| Compound | Symmetry | System | Method | Theoretical band gap [eV] |
|---|---|---|---|---|
| As1 Co4 Fe2 Zn1 | No. 123 | - | r²SCAN | 0.00 |
| Na1 P1 S2 | No. 15 | - | HSE06+D3 | 2.46 |
| Bi2 Mg5 Pb1 | No. 119 | - | r²SCAN | 0.44 |
| Mg4 Se1 Te3 | No. 156 | biaxial ε_∥ = -0.5%, (0001) plane | WC | 1.99 |